Calculated properties

compound, space group, method, result
triclinic C₁₈H₁₈Bi₂Br₆S₄, P1̄, r2SCAN+rVV10, elastic constant (C45) -1.5 GPa; elastic constant (C46) -0.6 GPa; elastic constant (C56) 7.0 GPa
Cs2SiAs2, Ibam, r2SCAN+rVV10, elastic constant (C44) -0.3 GPa; elastic constant (C55) 11.7 GPa; elastic constant (C66) 2.7 GPa
monoclinic AgZn₂GaSe₄, Pm, r2SCAN, elastic constant (C11) 106 GPa; elastic constant (C12) 34.9 GPa; elastic constant (C13) 40.6 GPa; elastic constant (C22) 88.0 GPa; elastic constant (C23) 42.6 GPa; elastic constant (C33) 85.4 GPa
rhombohedral LiBa₅Nb₄O₁₅, R3̄m, r2SCAN, elastic constant (C11) 244 GPa; elastic constant (C12) 80.0 GPa; elastic constant (C13) 74.6 GPa; elastic constant (C33) 240 GPa; elastic constant (C44) 58.0 GPa; elastic constant (C14) 10.8 GPa
Sr2CdAs2, Cmc21, r2SCAN+rVV10, elastic constant (C44) 24.3 GPa; elastic constant (C55) 34.8 GPa; elastic constant (C66) 36.1 GPa
Bi2NiMnO6, C2/c, r2SCAN+U, elastic constant (C11) 221 GPa; elastic constant (C12) 72.4 GPa; elastic constant (C13) 113 GPa; elastic constant (C22) 214 GPa; elastic constant (C23) 88.5 GPa; elastic constant (C33) 259 GPa
orthorhombic MgW₂O₆, Pmn2₁, r2SCAN+U, elastic constant (C44) 120 GPa; elastic constant (C55) 58.4 GPa; elastic constant (C66) 62.9 GPa
triclinic C₁₀H₁₆CdN₂O₄S₄, P1̄, r2SCAN+rVV10, elastic constant (C11) 43.4 GPa; elastic constant (C12) 9.6 GPa; elastic constant (C13) 9.4 GPa; elastic constant (C22) 26.3 GPa; elastic constant (C23) 12.1 GPa; elastic constant (C33) 19.4 GPa
Ca2Au2Ga, Immm, r2SCAN, elastic constant (C44) 20.8 GPa; elastic constant (C55) 22.9 GPa; elastic constant (C66) 40.4 GPa
Mg5AuGa2, Pbam, r2SCAN, elastic constant (C44) 28.8 GPa; elastic constant (C55) 27.6 GPa; elastic constant (C66) 12.7 GPa
rhombohedral CaBiO₃, R3, r2SCAN, elastic constant (C15) -2.9 GPa
rhombohedral Bi₃InTe₆, R3m, r2SCAN+rVV10 and r2SCAN, elastic constant (C11) 58.5 GPa; elastic constant (C12) 32.2 GPa; elastic constant (C13) 18.7 GPa; elastic constant (C33) 32.4 GPa; elastic constant (C44) 7.0 GPa; elastic constant (C14) -2.8 GPa